Computed values

| Formula | Space group | Theory | Remark | Result |
|---|---|---|---|---|
| Co3Ir | Pm-3m | DFT-r2SCAN | - | distance to the convex hull 18 meV/atom; cohesive energy E_c 5.31 eV/atom; electronic density of states at the Fermi level N(E_F) 0.80 per eV per atom; γ_band 7.52 mJ/(mol K²); mass density 12.71 g/cm^3; SOC-corrected formation energy 0.018 eV/atom |
| AgAuTeS3 | P21/m | DFT-r2SCAN | - | lattice vibrational entropy at 50 K 38.4 J/(mol K); lattice vibrational entropy at 100 K 88.8 J/(mol K); lattice vibrational entropy at 200 K 165.6 J/(mol K); lattice vibrational entropy at 298 K 219.0 J/(mol K); lattice vibrational entropy at 600 K 319.2 J/(mol K); lattice vibrational entropy at 1000 K 394.8 J/(mol K) |
| Ta6TeSe2 | C2/m | r²SCAN+rVV10 | - | distance to the convex hull 7 meV/atom; cohesive energy E_c 6.88 eV/atom; electronic density of states at the Fermi level N(E_F) 0.67 per eV per atom; γ_band 14.31 mJ/(mol K²); mass density 12.61 g/cm^3; SOC-corrected formation energy -0.445 eV/atom |
| CaTiSb2 | R3m | PBEsol+DMFT | - | γ_el 4.648 mJ/(mol K²) |
| Heusler Ni2ZrGa | Fm-3m | DFT-r2SCAN | - | C_V,m at 50 K 33.2 J/(mol K); C_V,m at 100 K 68.4 J/(mol K); C_V,m at 200 K 90.0 J/(mol K); C_V,m at 298 K 95.2 J/(mol K); C_V,m at 600 K 98.4 J/(mol K); C_V,m at 1000 K 99.2 J/(mol K) |
| Rh5Pt3 | Cmmm | DFT-r2SCAN | - | distance to the convex hull 7 meV/atom; cohesive energy E_c 5.55 eV/atom; electronic density of states at the Fermi level N(E_F) 1.50 per eV per atom; γ_band 28.24 mJ/(mol K²); mass density 15.96 g/cm^3; SOC-corrected formation energy -0.024 eV/atom |
| LaSc2Cu | P4/mmm | DFT-r2SCAN | - | distance to the convex hull 97 meV/atom; cohesive energy E_c 4.03 eV/atom; electronic density of states at the Fermi level N(E_F) 1.21 per eV per atom; γ_band 11.44 mJ/(mol K²); mass density 5.11 g/cm^3 |
| MgHf | P-3m1 | DFT-r2SCAN | - | distance to the convex hull 45 meV/atom; cohesive energy E_c 4.00 eV/atom; electronic density of states at the Fermi level N(E_F) 0.54 per eV per atom; γ_band 2.54 mJ/(mol K²); mass density 7.44 g/cm^3; SOC-corrected formation energy 0.036 eV/atom |
| amorphous silicon aluminum oxynitride (Al/(Si+Al) = 0.47, N/(N+O) = 0.07) | - | r²SCAN+rVV10 | a learned potential made the glass | vibrational entropy S_vib at 300 K 1.62 k_B per atom; zero-point vibrational energy (ZPVE) 99.1 meV/atom |
| Bi2MgMnO6 | R3 | r²SCAN+U | - | C_V,m at 50 K 38 J/(mol K); C_V,m at 100 K 83 J/(mol K); C_V,m at 200 K 159 J/(mol K); C_V,m at 298 K 197 J/(mol K); C_V,m at 600 K 234 J/(mol K); C_V,m at 1000 K 244 J/(mol K) |
| Ca5Ag2Au2 | Cmce | DFT-r2SCAN | - | distance to the convex hull 42 meV/atom; cohesive energy E_c 3.06 eV/atom; electronic density of states at the Fermi level N(E_F) 0.52 per eV per atom; γ_band 11.07 mJ/(mol K²); mass density 5.48 g/cm^3; SOC-corrected formation energy -0.516 eV/atom |
| ZnRuPd6 | P4/mmm | PBEsol+DMFT | - | γ_el 43.776 mJ/(mol K²) |
| BaV3O8 | P21/m | r²SCAN, quasi-harmonic to first order, at constant pressure, with the electrons' part, if any | - | r2SCAN isobaric heat capacity at 300 K 224 J/(mol K) |
| Sc2CuSe | Cmcm | DFT-r2SCAN | - | distance to the convex hull 18 meV/atom; cohesive energy E_c 4.65 eV/atom; electronic density of states at the Fermi level N(E_F) 0.53 per eV per atom; γ_band 5.04 mJ/(mol K²); mass density 5.05 g/cm^3 |
| FePd2Se2 | Ibam | PBEsol+DMFT | - | γ_el 9.135 mJ/(mol K²) |
| FeZrF6 | P-1 | r²SCAN+U | - | lattice vibrational entropy at 50 K 23.2 J/(mol K); lattice vibrational entropy at 100 K 71.2 J/(mol K); lattice vibrational entropy at 200 K 156.0 J/(mol K); lattice vibrational entropy at 298 K 219.2 J/(mol K); lattice vibrational entropy at 600 K 347.2 J/(mol K); lattice vibrational entropy at 1000 K 446.4 J/(mol K) |